Calculated properties

r2SCAN+rVV10 predicts that Cu(111) on β-gallia-structured Al₂O₃(100) (remark: this method failed a lab check: a work of adhesion's change between two substrates) has an interface separation energy of 0.55 J m-2, a work of adhesion Wad (at most 2γ_metal) of 0.55 J m-2 and a contact angle of 135 degrees. In experiments on Cu on Al2O3 (a-Al2O3), the work of adhesion is 0.49 J/m² (liquid metal).